DFT results

AuRuF₇ in P2₁/m, #11 was studied in r2SCAN+rVV10 (remark: the magnetic order is undecided), where its max. atomic moment equals 1.52 μ_B, its magnetization equals 0.00 T and its energetic preference for ferromagnetism over the lowest-lying alternative ordering equals -10 meV per magnetic atom.

Co5Ni4Rh in P1 was studied in r²SCAN, where its electric field gradient Vzz at Rh equals -0.76 ×10²¹ V/m² and its quadrupole asymmetry parameter for rhodium equals 0.81.

Within PET-MAD-S 1.6 (machine-learned potential), Pb₄SSeTe₂ in R-3m, #166 is found to have an elastic constant C44 of 36.79 GPa, a Poisson's ratio νH in the Hill approximation of 0.281, a longitudinal sound velocity vl (polycrystalline) of 3.096 km s⁻¹, a vt (polycrystal) of 1.707 km s⁻¹ and a Debye temperature ΘD from the average sound velocity of 179.2 K.

NaAg2InCl6 in R3 (-1.5% biaxial strain in the (0001) plane) was studied in PBEsol, where its lowest zone-centre optic mode frequency (negative when imaginary) equals 40.64 cm^-1, its mean high-frequency relative permittivity equals 3.856 and its long-wavelength refractive index n∞ averaged over polarisation directions equals 1.964.

alpha-tungsten trioxide in P4/nmm, #129 (sheared by +1.5% between the [001] and [110] axes) was studied in r²SCAN, where its calculated energy gap equals 0.94 eV. When unstrained WO3 (phase not stated) is measured, the band gap is 2.7 eV (indirect, approximate).

Nb₂AuSn in I4/mmm, #139 was studied in r²SCAN, where its per-atom electron population of the occupied Nb(4d) states equals 4.4, its occupied Nb 4d band center relative to the Fermi level equals -2.29 eV, its per-atom electron population of the occupied Au(5d) states equals 9.5, its occupied Au 5d band center relative to the Fermi level equals -5.68 eV, its per-atom electron population of the occupied Sn(5s) states equals 1.3 and its occupied Sn 5s band center relative to the Fermi level equals -8.69 eV.

Within r²SCAN, Ag2AlBS4 in C2 is found to have a mean atomic volume of 18.6 Å^3/atom.

Y₃GaO₆ in Cmc2₁, #36 was studied in r²SCAN, where its gravimetric heat capacity at constant volume (298 K) equals 0.454 J/(g K).

Mn₅Cr(PO₄)₆ in P1, #1 was studied in HSE06, where its calculated energy gap equals 2.05 eV.

Ba2CuNi3P8 in P-4m2 was studied in GAM, where its density of states N(E) averaged over approximately EF ± 0.4 eV equals 0.321 states/eV per atom.

SrMg₂Bi₂ in P-3m1, #164 was studied in r2SCAN+rVV10, where its energy above the ground-state hull equals 0.0 meV per atom, its atomization energy per atom equals 2.89 eV atom⁻¹, its crystallographic density Dx equals 5.82 g/cc and its formation energy E_f calculated with spin–orbit coupling (SOC) equals -0.726 eV atom⁻¹.

Mg₃InGa in P2₁/m, #11 was studied in r²SCAN, where its unscreened free-carrier plasma energy ħω_p equals 7.12 eV, its minimum unscreened plasma energy over polarizations equals 6.73 eV, its energy of the lowest plasmon mode equals 11.95 eV, its plasmonic quality factor −ε1/ε2 at 633 nm equals 1.5, its absorptance averaged over the solar spectrum in the opaque limit equals 15 % and its light transmittance τv of a 10 nm layer equals 13 %.

I4/mcm AgAuF4(100) on P63mc GaN(11-20) was studied in r2SCAN+rVV10, where its ideal work of separation (W_sep) equals 2.33 J m⁻², its minimum distance across the interface d_min equals 1.82 angstrom and its dipole-induced potential shift at the interface equals 1.58 eV.

Ba₂LaInTe₄ in P2/m, #10 was studied in HSE06, where its calculated minimum direct band gap equals 1.02 eV, its bandgap calculated with spin–orbit coupling (SOC) equals 0.39 eV and its calculated Eg^dir (with SOC) equals 0.99 eV.

N-type carriers in BaSb₂O₆ (barium antimonate) in P-31m, #162 was studied in HSE06 + SOC, where its Seebeck coefficient at room temperature and a carrier concentration of 1e+18 cm⁻³ equals -386 μV K⁻¹, its Seebeck coefficient at room temperature and a carrier concentration of 1e+19 cm⁻³ equals -197 μV K⁻¹ and its Seebeck coefficient at room temperature and a carrier concentration of 1e+20 cm⁻³ equals -61 μV K⁻¹.

CsIrHF₆ in P1, #1 was studied in HSE06, where its calculated energy gap equals 2.25 eV.

Within r2SCAN with HSE06 band edges, Cl substituting for O in titanite-type CaAlSiO₄F (at (0.2, 0.43, 0.91), Wyckoff 8f, defect E_form minimized over allowed chemical potentials) is found to have a formation energy at the VBM for charge state +1 of -1.47 eV and a formation energy at the VBM for charge state -1 of 9.91 eV.

PtCu₂P₂ in P2₁/c, #14 was studied in r2SCAN+rVV10, where its net magnetization equals 0.00 μ_B/atom.

NdBi₂O₄I in P4/mmm, #123 (at T = 600 K) was studied in r²SCAN, where its frequency ω at which the normalized cumulative κL reaches 50% equals 62 cm^-1 and its frequency ω at which the normalized cumulative κL reaches 90% equals 288 cm^-1.

melt-quenched amorphous As–Se–S (18 at.% As, 43 at.% Se and 39 at.% S) was studied in r2SCAN+rVV10 (remark: a learned potential made the glass), where its mean Born effective charge of arsenic equals 1.76 e, its mean Born effective charge of sulfur equals -0.65 e and its mean Born effective charge of selenium equals -0.17 e.

KCuUS₄ in P-1, #2 was studied in r²SCAN, where its effective electron mass at 13° to the ab-plane normal equals 4.7 m_e and its electron effective mass along a direction 12° from [100] equals 7.6 m_e.

Within r²SCAN, LaIr₂O₆ in P-31m, #162 is found to have an energy above the ground-state hull of 56 meV per atom, an atomization energy per atom of 5.57 eV atom⁻¹, a crystallographic density Dx of 8.38 g/cc and a formation energy E_f calculated with spin–orbit coupling (SOC) of -1.688 eV atom⁻¹.

Within HSE06, La₂Mn₂O₇ in Fd-3m, #227 is found to have a wavenumber of the most intense infrared band (HSE06) of 296 cm^-1, an integrated molar absorption coefficient of the strongest IR line at the HSE06 level of 8019 km/mol per formula unit, a ΣI_IR/V (all modes, HSE06) of 113.49 km/mol per Å³, a fraction of the total IR intensity in the strongest line (HSE06) of 53 % and a HSE06 maximum zone-center phonon frequency without the non-analytical term correction of 629 cm^-1.

Within r²SCAN, V₂ZnN in R-3m, #166 is found to have an a-axis length of 2.861 angstrom and a length of lattice vector c of 19.48 angstrom.